* Ca₂Sb₂Zn (Cmc2₁), p-type carriers: HSE06 with spin–orbit coupling Seebeck coefficient at 600 K (doping 1e+18 per cm³) 421 μV/K, Seebeck coefficient at 600 K (doping 1e+19 per cm³) 266 μV/K, Seebeck coefficient at 600 K (doping 1e+20 per cm³) 120 μV/K
* orthorhombic zinc tantalate, p-type carriers: r2SCAN with spin–orbit coupling Seebeck coefficient at 600 K (doping 1e+18 per cm³) 755 μV/K, Seebeck coefficient at 600 K (doping 1e+19 per cm³) 557 μV/K, Seebeck coefficient at 600 K (doping 1e+20 per cm³) 360 μV/K, Seebeck coefficient at 600 K (doping 1e+21 per cm³) 173 μV/K
* NiRuSb₂Zr₂ (I4̄2d), electron transport: r2SCAN with spin–orbit coupling (remark: The undoped crystal's own electrons and holes change the coefficient by 10 μV/K or more up to 10¹⁸ per cm³ at 600 K and up to 10¹⁹ at 900 K, and the second set's often at heavier doping and lower temperature too. Those values hang on the gap, and on giving electrons and holes the same relaxation time. HSE06 gives these bands a gap of 0.83 eV) Seebeck coefficient at 600 K (doping 1e+18 per cm³) -565 μV/K, Seebeck coefficient at 600 K (doping 1e+19 per cm³) -416 μV/K, Seebeck coefficient at 600 K (doping 1e+20 per cm³) -226 μV/K, Seebeck coefficient at 600 K (doping 1e+21 per cm³) -76 μV/K
* RbSe₂Sm (R3̄m), electron transport: r2SCAN with spin–orbit coupling Seebeck coefficient at 600 K (doping 1e+18 per cm³) -623 μV/K, Seebeck coefficient at 600 K (doping 1e+19 per cm³) -425 μV/K, Seebeck coefficient at 600 K (doping 1e+20 per cm³) -234 μV/K, Seebeck coefficient at 600 K (doping 1e+21 per cm³) -83 μV/K
* Ag₂O₇P₂Pd (C2/c), p-type carriers: r2SCAN with spin–orbit coupling (remark: The undoped crystal's own electrons and holes change the coefficient by 10 μV/K or more up to 10¹⁸ per cm³ at 900 K, and the second set's often at heavier doping and lower temperature too. Those values hang on the gap, and on giving electrons and holes the same relaxation time. r2SCAN usually makes a gap too narrow. HSE06 gives these bands a gap of 3.13 eV) Seebeck coefficient at 600 K (doping 1e+18 per cm³) 737 μV/K, Seebeck coefficient at 600 K (doping 1e+19 per cm³) 538 μV/K, Seebeck coefficient at 600 K (doping 1e+20 per cm³) 342 μV/K, Seebeck coefficient at 600 K (doping 1e+21 per cm³) 151 μV/K
* AsAuO₆Te (P3̄1c), p-type carriers: r2SCAN with spin–orbit coupling (remark: The undoped crystal's own electrons and holes change the coefficient by 10 μV/K or more up to 10²¹ per cm³ at 300 K, up to 10²¹ at 600 K and up to 10²¹ at 900 K, and the second set's often at heavier doping and lower temperature too. Those values, of which some even have their sign reversed, hang on the overlap, and on giving electrons and holes the same relaxation time. r2SCAN can close a real gap) Seebeck coefficient at 600 K (doping 1e+18 per cm³) 8 μV/K, Seebeck coefficient at 600 K (doping 1e+19 per cm³) 9 μV/K, Seebeck coefficient at 600 K (doping 1e+20 per cm³) 16 μV/K, Seebeck coefficient at 600 K (doping 1e+21 per cm³) 56 μV/K
* LBO (lithium triborate), electron transport: r2SCAN with spin–orbit coupling Seebeck coefficient at 600 K (doping 1e+18 per cm³) -677 μV/K, Seebeck coefficient at 600 K (doping 1e+19 per cm³) -480 μV/K, Seebeck coefficient at 600 K (doping 1e+20 per cm³) -296 μV/K, Seebeck coefficient at 600 K (doping 1e+21 per cm³) -146 μV/K
* Cu₂SSe₃SiZn (Cm), electron transport: HSE06 with spin–orbit coupling Seebeck coefficient at 600 K (doping 1e+18 per cm³) -365 μV/K, Seebeck coefficient at 600 K (doping 1e+19 per cm³) -181 μV/K, Seebeck coefficient at 600 K (doping 1e+20 per cm³) -90 μV/K
* AgIn(SO4)2 (C2/m), holes: HSE06 with spin–orbit coupling (remark: The holes are so heavy that they may hop rather than move in bands, which the calculation assumes) Seebeck coefficient at 600 K (doping 1e+18 per cm³) 809 μV/K, Seebeck coefficient at 600 K (doping 1e+19 per cm³) 610 μV/K, Seebeck coefficient at 600 K (doping 1e+20 per cm³) 412 μV/K, Seebeck coefficient at 600 K (doping 1e+21 per cm³) 210 μV/K
* GaAl4Sb5 (Imm2), holes: r2SCAN with spin–orbit coupling (remark: The undoped crystal's own electrons and holes change the coefficient by 10 μV/K or more up to 10¹⁸ per cm³ at 900 K, and the second set's often at heavier doping and lower temperature too. Those values hang on the gap, and on giving electrons and holes the same relaxation time. r2SCAN usually makes a gap too narrow. HSE06 gives these bands a gap of 1.38 eV) Seebeck coefficient at 600 K (doping 1e+18 per cm³) 524 μV/K, Seebeck coefficient at 600 K (doping 1e+19 per cm³) 328 μV/K, Seebeck coefficient at 600 K (doping 1e+20 per cm³) 154 μV/K, Seebeck coefficient at 600 K (doping 1e+21 per cm³) 54 μV/K
* 6R-CaGe2 (R-3m), electrons: HSE06 with spin–orbit coupling Seebeck coefficient at 600 K (doping 1e+18 per cm³) -63 μV/K, Seebeck coefficient at 600 K (doping 1e+19 per cm³) -64 μV/K, Seebeck coefficient at 600 K (doping 1e+20 per cm³) -69 μV/K, Seebeck coefficient at 600 K (doping 1e+21 per cm³) -69 μV/K
* SiO₂ (silica) (C222₁), electron transport: HSE06 with spin–orbit coupling Seebeck coefficient at 600 K (doping 1e+18 per cm³) -506 μV/K, Seebeck coefficient at 600 K (doping 1e+19 per cm³) -310 μV/K, Seebeck coefficient at 600 K (doping 1e+20 per cm³) -132 μV/K
* Rb3ScF6 (Fm-3m), holes: r2SCAN with spin–orbit coupling (remark: The holes are so heavy that they may hop rather than move in bands, which the calculation assumes) Seebeck coefficient at 600 K (doping 1e+18 per cm³) 936 μV/K, Seebeck coefficient at 600 K (doping 1e+19 per cm³) 738 μV/K, Seebeck coefficient at 600 K (doping 1e+20 per cm³) 539 μV/K, Seebeck coefficient at 600 K (doping 1e+21 per cm³) 342 μV/K
* Bi₂CaO₄ (C2/m), electron transport: HSE06 with spin–orbit coupling Seebeck coefficient at 600 K (doping 1e+18 per cm³) -519 μV/K, Seebeck coefficient at 600 K (doping 1e+19 per cm³) -322 μV/K, Seebeck coefficient at 600 K (doping 1e+20 per cm³) -143 μV/K
* As₂Ba₂Ca₂O (I4/mmm), electron transport: r2SCAN with spin–orbit coupling (remark: The undoped crystal's own electrons and holes change the coefficient by 10 μV/K or more up to 10¹⁸ per cm³ at 900 K, and the second set's often at heavier doping and lower temperature too. Those values hang on the gap, and on giving electrons and holes the same relaxation time. r2SCAN usually makes a gap too narrow. HSE06 gives these bands a gap of 0.97 eV) Seebeck coefficient at 600 K (doping 1e+18 per cm³) -446 μV/K, Seebeck coefficient at 600 K (doping 1e+19 per cm³) -254 μV/K, Seebeck coefficient at 600 K (doping 1e+20 per cm³) -100 μV/K
* AgTaF6 (R-3), electrons: r2SCAN with spin–orbit coupling (remark: The electrons are so heavy that they may hop rather than move in bands, which the calculation assumes) Seebeck coefficient at 600 K (doping 1e+18 per cm³) -823 μV/K, Seebeck coefficient at 600 K (doping 1e+19 per cm³) -624 μV/K, Seebeck coefficient at 600 K (doping 1e+20 per cm³) -426 μV/K, Seebeck coefficient at 600 K (doping 1e+21 per cm³) -227 μV/K
* C₂H₃CuN₄S (P2₁/c), electron transport: r2SCAN with spin–orbit coupling (remark: The electrons are so heavy that they may hop rather than move in bands, which the calculation assumes) Seebeck coefficient at 600 K (doping 1e+18 per cm³) -808 μV/K, Seebeck coefficient at 600 K (doping 1e+19 per cm³) -610 μV/K, Seebeck coefficient at 600 K (doping 1e+20 per cm³) -411 μV/K, Seebeck coefficient at 600 K (doping 1e+21 per cm³) -210 μV/K
* nevskite (bismuth monoselenide), electron transport: HSE06 with spin–orbit coupling Seebeck coefficient at 600 K (doping 1e+18 per cm³) -31 μV/K, Seebeck coefficient at 600 K (doping 1e+19 per cm³) -35 μV/K, Seebeck coefficient at 600 K (doping 1e+20 per cm³) -59 μV/K
* Ba₂CaSe₄Sr (P2/m), p-type carriers: r2SCAN with spin–orbit coupling Seebeck coefficient at 600 K (doping 1e+18 per cm³) 611 μV/K, Seebeck coefficient at 600 K (doping 1e+19 per cm³) 414 μV/K, Seebeck coefficient at 600 K (doping 1e+20 per cm³) 226 μV/K, Seebeck coefficient at 600 K (doping 1e+21 per cm³) 90 μV/K
* K₂P₃ (Fmmm), p-type carriers: HSE06 with spin–orbit coupling Seebeck coefficient at 600 K (doping 1e+18 per cm³) 566 μV/K, Seebeck coefficient at 600 K (doping 1e+19 per cm³) 369 μV/K, Seebeck coefficient at 600 K (doping 1e+20 per cm³) 185 μV/K, Seebeck coefficient at 600 K (doping 1e+21 per cm³) 52 μV/K
* Br₄Li₂Mg (Cmmm), electron transport: r2SCAN with spin–orbit coupling Seebeck coefficient at 600 K (doping 1e+18 per cm³) -442 μV/K, Seebeck coefficient at 600 K (doping 1e+19 per cm³) -249 μV/K, Seebeck coefficient at 600 K (doping 1e+20 per cm³) -91 μV/K
* Al₂CS (P4̄m2), p-type carriers: HSE06 with spin–orbit coupling Seebeck coefficient at 600 K (doping 1e+18 per cm³) 624 μV/K, Seebeck coefficient at 600 K (doping 1e+19 per cm³) 430 μV/K, Seebeck coefficient at 600 K (doping 1e+20 per cm³) 263 μV/K, Seebeck coefficient at 600 K (doping 1e+21 per cm³) 172 μV/K
* Au₂STe (Cm), p-type carriers: HSE06 with spin–orbit coupling Seebeck coefficient at 600 K (doping 1e+18 per cm³) -25 μV/K, Seebeck coefficient at 600 K (doping 1e+19 per cm³) -14 μV/K, Seebeck coefficient at 600 K (doping 1e+20 per cm³) 78 μV/K, Seebeck coefficient at 600 K (doping 1e+21 per cm³) 63 μV/K
* C10H8CdCl2N2 (Pban), electrons: r2SCAN with spin–orbit coupling (remark: The electrons are so heavy that they may hop rather than move in bands, which the calculation assumes) Seebeck coefficient at 600 K (doping 1e+18 per cm³) -738 μV/K, Seebeck coefficient at 600 K (doping 1e+19 per cm³) -539 μV/K, Seebeck coefficient at 600 K (doping 1e+20 per cm³) -340 μV/K, Seebeck coefficient at 600 K (doping 1e+21 per cm³) -134 μV/K